Calculated properties

Crystal  Space group  Theory  Result
CdMgW2O8  P2  DFT (PBE)  volume of the conventional unit cell 145.7 Å³; number of formula units Z 1
In3GaTe4  I422  DFT (PBE)  cell volume V 512.3 Å³; number of formula units Z 2